Calculations on Pb2SeTe (P-4m2) with PBEsol yield a volume of the conventional unit cell of 170.6 Å³ and a number of formula units Z of 1. Calculations on Pd2Cu2InSn (I4mm) with vdW-DF2 yield a volume of the conventional unit cell (Z = 2) of 232.1 Å³ and a volume per atom of 19.34 Å³. Calculations on Rb2HfCl2Br4 (C2/m) with PBEsol yield a volume of the conventional unit cell (18 atoms) of 572.9 Å³. With r2SCAN, we obtain for hcp cadmium a volume of the conventional unit cell (2 atoms) of 43.59 Å³. Calculations on InGa2AlS6 (Cm) with PBE+D3(BJ) yield a volume of the conventional unit cell of 407.1 Å³ and a number of atoms in the cell of 20. Calculations on Hg2Ni2O7 (Fd-3m) with r2SCAN yield a volume of the conventional unit cell of 939.8 Å³ and a number of atoms in the cell of 88. Calculations on Li3BrCl2 (P-3m1) with HSE06 yield a volume of the conventional unit cell of 108.0 Å³, a number of formula units Z of 1 and a volume per atom of 18.00 Å³. Calculations on Mg4MnBi2Te2 (P3m1) with r2SCAN+rVV10 yield a volume of the conventional unit cell of 265.3 Å³ and a number of atoms in the cell of 9. Calculations on KMgPO4 (potassium magnesium phosphate) (Pna21) with r2SCAN+rVV10 yield a volume of the conventional unit cell (28 atoms) of 405.2 Å³ and a volume per atom of 14.47 Å³. With r2SCAN, we obtain for NbMoF6 (Fm-3m) a volume of the conventional unit cell (32 atoms) of 555.3 Å³ and a volume per atom of 17.35 Å³. With r2SCAN+U, we obtain for GaCrWO6 (P-421m) a volume of the conventional unit cell of 186.7 Å³, a number of formula units Z of 2 and a volume per atom of 10.37 Å³. With r2SCAN, we obtain for NbFeGa (P-62m) a volume of the conventional unit cell of 133.2 Å³ and a number of atoms in the cell of 9. With r2SCANh, we obtain for Pb2IClF2 (P4mm) a volume of the conventional unit cell (Z = 1) of 141.9 Å³ and a volume per atom of 23.65 Å³. Calculations on GaAlO3 (R32) with MACE-MPA-0 (machine-learned potential) yield a volume of the conventional unit cell (hexagonal axes, Z = 6) of 280.0 Å³. With r2SCAN, we obtain for Na3Li8Er3O10 (C2/c) a volume of the conventional unit cell of 1008 Å³ and a number of atoms in the cell of 96. Calculations on LaSO (Cmce) with PBEsol+D3(BJ) yield a volume of the conventional unit cell (Z = 8) of 444.2 Å³ and a volume per atom of 18.51 Å³. Calculations on AuIn (P63/mmc) with r2SCAN yield a volume of the conventional unit cell of 89.36 Å³ and a number of formula units Z of 2. Calculations on MoIr3Al2 (P4/mmm) with PBEsol yield a volume of the conventional unit cell of 82.47 Å³ and a number of atoms in the cell of 6. Calculations on Y2Ti2O3S3 (P-4m2) with PBEsol yield a volume of the conventional unit cell of 165.6 Å³ and a number of atoms in the cell of 10. Calculations on Ba2Sr2Bi2S (I4/mmm) with r2SCAN+SOC yield a volume of the conventional unit cell (Z = 2) of 565.4 Å³ and a volume per atom of 40.39 Å³. Calculations on TaNbB2 (Amm2) with r2SCAN yield a volume of the conventional unit cell of 90.56 Å³ and a number of atoms in the cell of 8. Calculations on La2Pt4Al3 (Cmce) with r2SCAN yield a volume of the conventional unit cell (36 atoms) of 686.9 Å³. With MACE-MPA-0 (machine-learned potential), we obtain for Ru4CuAl5 (P4/mmm) a volume of the conventional unit cell (10 atoms) of 135.4 Å³. Calculations on SnGe (P63mc) with PBE yield a volume of the conventional unit cell of 119.9 Å³ and a number of atoms in the cell of 4.